{"formula": "SrAu4As2", "sg": "P42/mnm", "xc": "DFT (r2SCAN)", "electrons per atom (filled shells, Au 5d)": 9.7, "band centre from the Fermi level (filled shells, Au 5d) [eV]": -4.52, "electrons per atom (filled shells, As 4s)": 1.8, "band centre from the Fermi level (filled shells, As 4s) [eV]": -11.25, "electrons per atom (filled shells, As 4p)": 4.0, "band centre from the Fermi level (filled shells, As 4p) [eV]": -3.69}
{"formula": "Fe₂TiV₃(PO₄)₆", "sg": "P1", "xc": "r2SCAN+U", "electrons per atom (filled shells, Fe 3d)": 6.1, "band centre from the valence band top (filled shells, Fe 3d) [eV]": -4.12, "electrons per atom (filled shells, Ti 3d)": 1.9, "band centre from the valence band top (filled shells, Ti 3d) [eV]": -5.89, "electrons per atom (filled shells, V 3d)": 3.0, "band centre from the valence band top (filled shells, V 3d) [eV]": -3.18}
{"formula": "Ti₄CAs₂", "sg": "Pbam", "xc": "DFT (r2SCAN)", "electrons per atom (filled shells, As 4p)": 3.9, "band centre from the Fermi level (filled shells, As 4p) [eV]": -3.79}
{"formula": "Sr3AuAl3Ge2", "sg": "P-62m", "xc": "DFT (r2SCAN)", "electrons per atom (filled shells, Au 5d)": 9.6, "band centre from the Fermi level (filled shells, Au 5d) [eV]": -5.25, "electrons per atom (filled shells, Al 3p)": 2.4, "band centre from the Fermi level (filled shells, Al 3p) [eV]": -2.92, "electrons per atom (filled shells, Ge 4s)": 1.5, "band centre from the Fermi level (filled shells, Ge 4s) [eV]": -8.16}
{"formula": "Co3VSe2S2", "sg": "Cmm2", "xc": "DFT (r2SCAN)", "electrons per atom (filled shells, Co 3d)": 7.7, "band centre from the valence band top (filled shells, Co 3d) [eV]": -2.09, "electrons per atom (filled shells, V 3d)": 4.0, "band centre from the valence band top (filled shells, V 3d) [eV]": -2.44, "electrons per atom (filled shells, Se 4p)": 4.6, "band centre from the valence band top (filled shells, Se 4p) [eV]": -3.54}
{"formula": "SrSn₂Se₄", "sg": "Pnma", "xc": "r2SCAN+rVV10", "electrons per atom (filled shells, Sn 5s)": 1.6, "band centre from the valence band top (filled shells, Sn 5s) [eV]": -6.54, "electrons per atom (filled shells, Sn 5p)": 1.8, "electrons per atom (filled shells, Se 4p)": 4.8, "band centre from the valence band top (filled shells, Se 4p) [eV]": -2.49}
{"formula": "TbFeSi", "sg": "P4/nmm", "xc": "DFT (r2SCAN)", "electrons per atom (filled shells, Tb 5d)": 2.3, "band centre from the Fermi level (filled shells, Tb 5d) [eV]": -2.34, "electrons per atom (filled shells, Fe 3d)": 6.8, "band centre from the Fermi level (filled shells, Fe 3d) [eV]": -2.58, "electrons per atom (filled shells, Si 3p)": 3.2, "band centre from the Fermi level (filled shells, Si 3p) [eV]": -3.11}
{"formula": "C₁₁H₁₃NO₃", "sg": "P2₁", "xc": "r2SCAN+rVV10", "electrons per atom (filled shells, C 2p)": 2.8, "band centre from the valence band top (filled shells, C 2p) [eV]": -4.39, "electrons per atom (filled shells, H 1s)": 0.7, "band centre from the valence band top (filled shells, H 1s) [eV]": -5.17, "electrons per atom (filled shells, O 2p)": 4.4, "band centre from the valence band top (filled shells, O 2p) [eV]": -3.42}
{"formula": "δ-gadolinium pyrosilicate", "sg": "Pnma", "xc": "DFT (r2SCAN)", "electrons per atom (filled shells, O 2p)": 5.0, "band centre from the valence band top (filled shells, O 2p) [eV]": -2.26}
{"formula": "Cs4V2O3(SO4)4", "sg": "P-1", "xc": "DFT (r2SCAN)", "electrons per atom (filled shells, Cs 5p)": 6.0, "band centre from the valence band top (filled shells, Cs 5p) [eV]": -5.56, "electrons per atom (filled shells, V 3d)": 2.9, "band centre from the valence band top (filled shells, V 3d) [eV]": -3.57, "electrons per atom (filled shells, S 3p)": 1.2, "band centre from the valence band top (filled shells, S 3p) [eV]": -5.95}
{"formula": "RbTiO(PO4)", "sg": "Pna21", "xc": "DFT (r2SCAN)", "electrons per atom (filled shells, O 2p)": 5.0, "band centre from the valence band top (filled shells, O 2p) [eV]": -2.36}
{"formula": "ScZrRhIr", "sg": "F4̄3m", "xc": "DFT (r2SCAN)", "electrons per atom (filled shells, Ir 5d)": 8.0, "band centre from the Fermi level (filled shells, Ir 5d) [eV]": -3.46}
{"formula": "Au3Sb", "sg": "Pmmn", "xc": "DFT (r2SCAN)", "electrons per atom (filled shells, Au 5d)": 9.7, "band centre from the Fermi level (filled shells, Au 5d) [eV]": -4.39, "electrons per atom (filled shells, Sb 5s)": 1.9, "band centre from the Fermi level (filled shells, Sb 5s) [eV]": -9.30, "electrons per atom (filled shells, Sb 5p)": 3.3, "band centre from the Fermi level (filled shells, Sb 5p) [eV]": -3.89}
{"formula": "Y₂AgAl", "sg": "Pmma", "xc": "DFT (r2SCAN)", "electrons per atom (filled shells, Y 4d)": 2.2, "band centre from the Fermi level (filled shells, Y 4d) [eV]": -1.89, "electrons per atom (filled shells, Ag 4d)": 9.7, "band centre from the Fermi level (filled shells, Ag 4d) [eV]": -5.17, "electrons per atom (filled shells, Al 3p)": 2.3, "band centre from the Fermi level (filled shells, Al 3p) [eV]": -1.96}
{"formula": "Ni4Cu2Zn3", "sg": "C2/m", "xc": "DFT (r2SCAN)", "electrons per atom (filled shells, Ni 3d)": 9.0, "band centre from the Fermi level (filled shells, Ni 3d) [eV]": -1.56, "electrons per atom (filled shells, Cu 3d)": 9.8, "band centre from the Fermi level (filled shells, Cu 3d) [eV]": -3.17, "electrons per atom (filled shells, Zn 3d)": 10, "band centre from the Fermi level (filled shells, Zn 3d) [eV]": -7.52}
{"formula": "Na₂CaPbO₄", "sg": "P2/m", "xc": "DFT (r2SCAN)", "electrons per atom (filled shells, Pb 6s)": 1.0, "band centre from the valence band top (filled shells, Pb 6s) [eV]": -6.40, "electrons per atom (filled shells, Pb 6p)": 1.0, "band centre from the valence band top (filled shells, Pb 6p) [eV]": -2.69, "electrons per atom (filled shells, O 2p)": 5.1, "band centre from the valence band top (filled shells, O 2p) [eV]": -1.15}
{"formula": "Sc₂ZrP", "sg": "Cmcm", "xc": "DFT (r2SCAN)", "electrons per atom (filled shells, Sc 3d)": 1.9, "band centre from the Fermi level (filled shells, Sc 3d) [eV]": -1.44, "electrons per atom (filled shells, Zr 4d)": 3.2, "band centre from the Fermi level (filled shells, Zr 4d) [eV]": -1.34, "electrons per atom (filled shells, P 3p)": 4.0, "band centre from the Fermi level (filled shells, P 3p) [eV]": -3.80}
{"formula": "Rh₂Ir₉Pt", "sg": "P4/mmm", "xc": "DFT (r2SCAN)", "electrons per atom (filled shells, Rh 4d)": 8.1, "band centre from the Fermi level (filled shells, Rh 4d) [eV]": -3.65, "electrons per atom (filled shells, Ir 5d)": 7.8, "band centre from the Fermi level (filled shells, Ir 5d) [eV]": -3.80, "electrons per atom (filled shells, Pt 5d)": 8.8, "band centre from the Fermi level (filled shells, Pt 5d) [eV]": -4.62}
{"formula": "C15H16O5", "sg": "P-1", "xc": "r2SCAN+rVV10", "electrons per atom (filled shells, C 2p)": 2.7, "band centre from the valence band top (filled shells, C 2p) [eV]": -4.86, "electrons per atom (filled shells, H 1s)": 0.7, "band centre from the valence band top (filled shells, H 1s) [eV]": -4.81, "electrons per atom (filled shells, O 2p)": 4.4, "band centre from the valence band top (filled shells, O 2p) [eV]": -4.09}
{"formula": "Mg2Au8Al", "sg": "Immm", "xc": "DFT (r2SCAN)", "electrons per atom (filled shells, Au 5d)": 9.8, "band centre from the Fermi level (filled shells, Au 5d) [eV]": -4.76, "electrons per atom (filled shells, Al 3p)": 2.7, "band centre from the Fermi level (filled shells, Al 3p) [eV]": -4.28}
{"formula": "TbNi₄Cd", "sg": "F4̄3m", "xc": "DFT (r2SCAN)", "electrons per atom (filled shells, Tb 5d)": 2.8, "band centre from the Fermi level (filled shells, Tb 5d) [eV]": -2.65, "electrons per atom (filled shells, Ni 3d)": 8.9, "band centre from the Fermi level (filled shells, Ni 3d) [eV]": -1.71, "electrons per atom (filled shells, Cd 4d)": 9.9, "band centre from the Fermi level (filled shells, Cd 4d) [eV]": -9.13}
{"formula": "Li2RuCdH6", "sg": "Cm", "xc": "DFT (r2SCAN)", "electrons per atom (filled shells, Ru 4d)": 7.8, "band centre from the valence band top (filled shells, Ru 4d) [eV]": -1.43, "electrons per atom (filled shells, Cd 4d)": 10, "band centre from the valence band top (filled shells, Cd 4d) [eV]": -7.79, "electrons per atom (filled shells, H 1s)": 1.3, "band centre from the valence band top (filled shells, H 1s) [eV]": -3.17}
{"formula": "Sc₃MoO₆", "sg": "R3̄", "xc": "r2SCAN+U", "electrons per atom (filled shells, Sc 3d)": 1.2, "band centre from the valence band top (filled shells, Sc 3d) [eV]": -4.08, "electrons per atom (filled shells, Mo 4d)": 4.1, "band centre from the valence band top (filled shells, Mo 4d) [eV]": -2.71, "electrons per atom (filled shells, O 2p)": 5.0, "band centre from the valence band top (filled shells, O 2p) [eV]": -3.70}
{"formula": "NaInSnBr₄", "sg": "P2₁/m", "xc": "r2SCAN+rVV10", "electrons per atom (filled shells, In 5s)": 1.9, "band centre from the valence band top (filled shells, In 5s) [eV]": -2.27, "electrons per atom (filled shells, In 5p)": 0.8, "electrons per atom (filled shells, Sn 5s)": 1.9, "band centre from the valence band top (filled shells, Sn 5s) [eV]": -5.06, "electrons per atom (filled shells, Sn 5p)": 1.5}
{"formula": "Tl₂InAlTe₄", "sg": "C2", "xc": "r2SCAN+rVV10", "electrons per atom (filled shells, Al 3p)": 1.8, "electrons per atom (filled shells, Te 5s)": 1.7, "band centre from the valence band top (filled shells, Te 5s) [eV]": -10.83, "electrons per atom (filled shells, Te 5p)": 4.4, "band centre from the valence band top (filled shells, Te 5p) [eV]": -2.15}
{"formula": "CaSO₄·2H₂O gypsum", "xc": "r2SCAN+rVV10", "electrons per atom (filled shells, H 1s)": 0.3, "band centre from the valence band top (filled shells, H 1s) [eV]": -6.85, "electrons per atom (filled shells, S 3p)": 1.2, "band centre from the valence band top (filled shells, S 3p) [eV]": -5.77, "electrons per atom (filled shells, O 2p)": 5.0, "band centre from the valence band top (filled shells, O 2p) [eV]": -2.78}
{"formula": "LaCo2Ge2", "sg": "P4/nmm", "xc": "DFT (r2SCAN)", "electrons per atom (filled shells, Ge 4s)": 1.4, "band centre from the Fermi level (filled shells, Ge 4s) [eV]": -8.81, "electrons per atom (filled shells, Ge 4p)": 3.0, "band centre from the Fermi level (filled shells, Ge 4p) [eV]": -3.09}
{"formula": "Na₂WF₆", "sg": "P4₂/mnm", "xc": "r2SCAN+U", "electrons per atom (filled shells, W 5d)": 3.3, "band centre from the valence band top (filled shells, W 5d) [eV]": -4.00, "electrons per atom (filled shells, F 2p)": 5.6, "band centre from the valence band top (filled shells, F 2p) [eV]": -4.98}
{"formula": "Cs₂TlMgCl₅", "sg": "Immm", "xc": "r2SCAN+rVV10", "electrons per atom (filled shells, Cs 5p)": 6.0, "band centre from the valence band top (filled shells, Cs 5p) [eV]": -6.35, "electrons per atom (filled shells, Tl 6s)": 2.0, "band centre from the valence band top (filled shells, Tl 6s) [eV]": -2.87, "electrons per atom (filled shells, Tl 6p)": 0.6, "electrons per atom (filled shells, Cl 3p)": 5.7}
{"formula": "BiCm₃Sn₄O₁₄", "sg": "R3̄m", "xc": "DFT (r2SCAN)", "electrons per atom (filled shells, Cm 5f)": 7.1, "band centre from the valence band top (filled shells, Cm 5f) [eV]": -1.20, "electrons per atom (filled shells, Sn 5s)": 0.6, "band centre from the valence band top (filled shells, Sn 5s) [eV]": -6.98, "electrons per atom (filled shells, Sn 5p)": 0.9, "band centre from the valence band top (filled shells, Sn 5p) [eV]": -4.46}
{"formula": "Ni₈AlAs₂", "sg": "Immm", "xc": "DFT (r2SCAN)", "electrons per atom (filled shells, Ni 3d)": 8.9, "band centre from the Fermi level (filled shells, Ni 3d) [eV]": -2.07, "electrons per atom (filled shells, Al 3p)": 2.5, "band centre from the Fermi level (filled shells, Al 3p) [eV]": -4.17, "electrons per atom (filled shells, As 4s)": 1.6, "band centre from the Fermi level (filled shells, As 4s) [eV]": -12.91}
{"formula": "C₆H₁₃NO₄", "sg": "P2/c", "xc": "r2SCAN+rVV10", "electrons per atom (filled shells, C 2p)": 2.7, "band centre from the valence band top (filled shells, C 2p) [eV]": -4.76, "electrons per atom (filled shells, H 1s)": 0.6, "band centre from the valence band top (filled shells, H 1s) [eV]": -5.14, "electrons per atom (filled shells, O 2p)": 4.7, "band centre from the valence band top (filled shells, O 2p) [eV]": -3.43}